DFT results

[r2SCAN] monoclinic ZrO2 in #14, Ti atom occupying a Zr lattice site adjacent to a vacancy on the Zr sublattice (Ti_Zr–V_Zr) (remark: the host may rearrange around Ti_Zr–v_Zr(0); Ti_Zr–v_Zr can rearrange into a lower defect; the host may rearrange around v_Zr(0); v_Zr can rearrange into a lower defect): binding energy E_b (positive means attraction) for Ti_Zr^× + V_Zr^× → (Ti_Zr–V_Zr)^× = 0.43 eV